Computed values

In₂PdBa₃ [Pnma, #62] | r²SCAN | shear elastic modulus 6.2 GPa | Young modulus 17 GPa
GaIrHf [P-62m, #189] | r²SCAN | shear elastic modulus 81.9 GPa | Young modulus 215 GPa | Poisson's ratio σ 0.31 | ρ_calc 14.6 g/cm³ | K 181 GPa | elastic anisotropy (universal index) 0.56
ZrSc₅N₄ [C2/m, #12] | r²SCAN | shear elastic modulus 108 GPa | Young modulus 262 GPa | Poisson's ratio σ 0.21 | ρ_calc 4.37 g/cm³ | K 149 GPa | elastic anisotropy (universal index) 0.13
SnZnBaF₆ [P3, #143] | r²SCAN | shear elastic modulus 22.6 GPa | Young modulus 58.7 GPa | Poisson's ratio σ 0.30 | ρ_calc 5.37 g/cm³ | K 47.4 GPa | elastic anisotropy (universal index) 0.29
Ba₄OF₆ [P4₂/nmc, #137] | r²SCAN | shear elastic modulus 21 GPa | Young modulus 55 GPa
NiFeTa4O12 [Cmmm] | r²SCAN+U | shear elastic modulus 91.9 GPa | Young modulus 240 GPa | Poisson's ratio σ 0.31 | ρ_calc 8.28 g/cm³ | K 207 GPa | elastic anisotropy (universal index) 1.2
ZrSnF6 [P2/c] | r²SCAN+rVV10 | shear elastic modulus 26.9 GPa | Young modulus 68.5 GPa | Poisson's ratio σ 0.27 | ρ_calc 5.01 g/cm³ | K 39.8 GPa | elastic anisotropy (universal index) 1.7; vs experiment: ZrSnF6 (phase not stated): density 4.21 g/cm³ (298 K)
Si₂Te₃ [P-31m, #162] | r²SCAN+rVV10 | shear elastic modulus 15 GPa | Young modulus 39 GPa